When SrGeO3 in P-1 is calculated with the study of doping limits (r2SCAN, against HSE06's band edges), the n-type dopability limit below the conduction-band minimum (CBM) is 0.28 eV.

When Pb₂La₂O₇ in Fd3̄m is calculated with the study of doping limits (r2SCAN, against HSE06's band edges), the n-type dopability limit below the conduction-band minimum (CBM) is -0.14 eV and the p-type doping limit above the VBM is 0.99 eV.

When scheelite ErVO₄ is calculated with the study of doping limits (r2SCAN, against HSE06's band edges), the n-type dopability limit below the conduction-band minimum (CBM) is -0.31 eV, the p-type doping limit above the VBM is 1.23 eV and the doping limit (lesser of n-type and p-type) is -0.31 eV.